Computed values

| compound | symmetry | case | theory | result |
|---|---|---|---|---|
| La2AuGa4Al3 | P-4m2 | - | r2SCAN | mean atomic volume 20.5 Å^3/atom |
| Cu10Hg3Zn2Sn5S20 | C2 | (20-1) slab, outermost layer S (out of CuS2), subsurface Zn, S, Cu, S, Sn, CuS2, Hg, CuS2, Sn, S, Cu, S, Zn, CuS2 and Sn | r2SCAN | vacuum work function 5.67 eV |